According to PBE, Pb3(AsO4)2 (C2) has a unit cell volume (26 atoms) of 432.9 Å³.

At the MACE-MPA-0 (machine-learned potential) level, AuCuSnBi (P3m1) shows a unit cell volume of 91.30 Å³ and a number of atoms in the cell of 4.

At the PBE level, rhombohedral BiFeO3 (R3c) shows a unit cell volume (hexagonal axes) of 384.0 Å³, a number of atoms in the cell of 30 and a volume per atom of 12.80 Å³.

According to PET-OMat-S (machine-learned potential), CoNiAl2 (Fm-3m) has a unit cell volume of 189.9 Å³ and a number of atoms in the cell of 16.

At the r²SCAN+U level, Ba3Al2MoO8 (P-3m1) shows a unit cell volume (14 atoms) of 206.1 Å³.

At the r²SCAN+D3(BJ)-ATM level, Al3GaP3As (Pmm2) shows a unit cell volume of 166.6 Å³ and a number of formula units Z of 1.

According to MACE-MPA-0 (machine-learned potential), monoclinic NaScSi2O6 (C2/c) has a unit cell volume (40 atoms) of 473.9 Å³.

According to r²SCAN, orthorhombic MgH(BH4) (I212121) has a unit cell volume of 313.3 Å³ and a number of atoms in the cell of 28.

According to AM05, monoclinic BaSr2CaS4 (P2/m) has a unit cell volume of 218.7 Å³ and a number of formula units Z of 1.

According to r²SCAN+rVV10, AlSiP (Pmn21) has a unit cell volume (12 atoms) of 244.9 Å³.

At the optB86b-vdW level, monoclinic Na2CdGe2Se6 (Cc) shows a unit cell volume (Z = 4) of 1209 Å³.

According to r²SCAN+rVV10, RbP (Pnma) has a unit cell volume of 475.5 Å³, a number of atoms in the cell of 16 and a volume per atom of 29.72 Å³.

According to PBEsol, cubic VFeBi (F-43m) has a unit cell volume (Z = 4) of 201.0 Å³ and a volume per atom of 16.75 Å³.

According to r²SCAN, Cd3TeSe2 (Cmc21) has a unit cell volume (24 atoms) of 742.1 Å³ and a volume per atom of 30.92 Å³.

At the rev-vdW-DF2 level, Ge2SSe (P21/m) shows a unit cell volume (8 atoms) of 177.4 Å³.

At the PBEsol level, monoclinic Cr3Se4 (C2/m) shows a unit cell volume of 260.2 Å³ and a number of atoms in the cell of 14.

At the r²SCAN level, TiPtAu2 (Cmcm) shows a unit cell volume (16 atoms) of 260.6 Å³.

At the r²SCAN level, BaPdF4 (P42/mmc) shows a unit cell volume (12 atoms) of 243.0 Å³ and a volume per atom of 20.25 Å³.

At the MACE-MPA-0 (machine-learned potential) level, Pd3Pt2NiGe3 (Pm) shows a unit cell volume of 135.2 Å³ and a number of formula units Z of 1.

At the r²SCAN level, L10 CoPt (P4/mmm) shows a unit cell volume (2 atoms) of 26.72 Å³.

At the PBE+D3(BJ) level, HfSSe (P3m1) shows a unit cell volume of 68.58 Å³, a number of atoms in the cell of 3 and a volume per atom of 22.86 Å³.

According to r²SCAN, monoclinic Cu2Ga2TeSe3 (C2) has a unit cell volume of 370.1 Å³ and a number of formula units Z of 2.

At the r²SCAN level, monoclinic Y3Au4Ga2 (C2/m) shows a unit cell volume of 377.1 Å³ and a number of formula units Z of 2.

According to r²SCAN, rhombohedral Li4ScPu3Se8 (R-3m) has a unit cell volume (hexagonal axes) of 1128 Å³ and a number of atoms in the cell of 48.